* ZrSnO4 (C2/c, monoclinic): r2SCAN average volume of zirconium atoms by Bader partitioning 9.9 Å³, average volume of tin atoms by Bader partitioning 10.0 Å³, average volume of oxygen atoms by Bader partitioning 12.2 Å³
* CsNa2TeCl (Cmcm, orthorhombic): r²SCAN+rVV10 average volume of cesium atoms by Bader partitioning 40.2 Å³, average volume of sodium atoms by Bader partitioning 10.7 Å³, average volume of tellurium atoms by Bader partitioning 67.9 Å³, average volume of chlorine atoms by Bader partitioning 37.8 Å³
* SrAlH5 (Pbcm, orthorhombic): r2SCAN average volume of strontium atoms by Bader partitioning 17.9 Å³, average volume of aluminum atoms by Bader partitioning 4.5 Å³, average volume of hydrogen atoms by Bader partitioning 10.0 Å³
* Ca3Cu2Sb3 (Cmcm, orthorhombic): r2SCAN average volume of calcium atoms by Bader partitioning 15.0 Å³, average volume of copper atoms by Bader partitioning 18.7 Å³, average volume of antimony atoms by Bader partitioning 37.7 Å³